When NaTmF₄ in I4₁/amd is calculated with DFT-r2SCAN (remark: 4f moments left out), the total magnetic moment is 0.00 μB per formula unit.
We ran DFT-PBE on Mn₂Pt₃C in P4₃32 and found that its total magnetic moment is 0.00 μB per formula unit.
When Ca(O₂)₂ in P2/m is calculated with r2SCAN+rVV10, the total magnetic moment is 0.00 μB per formula unit.
When Mg₂Mn₃O₈ in R3̄m is calculated with DFT-r2SCAN, the total magnetic moment is 0.00 μB per formula unit.
We ran DFT-PBEsol on TmNiAs in F4̄3m (remark: another spin order may be lower) and found that its total magnetic moment is 1.78 μB per formula unit.
When AlMoO(PO4)2 in P4/ncc is calculated with r2SCAN+U, the total magnetic moment is 0.00 μB per formula unit.
We ran DFT-PBE on KAgVF₆ in F4̄3m (remark: another spin order may be lower) and found that its total magnetic moment is 1.00 μB per formula unit.
We ran r2SCAN+rVV10 on Bi2Pt2O7 in Fd-3m and found that its total magnetic moment is 0.00 μB per formula unit.